Computed values

Formula, Space group, Method, Wire-grid polarizer extinction ratio at 248 nm [dB], Wire-grid polarizer transmittance at 248 nm [%]
Ca2NiTeO6, "P21/c, No. 14", "Meep, on r2SCAN+U with the gap of HSE06", 3.8, 87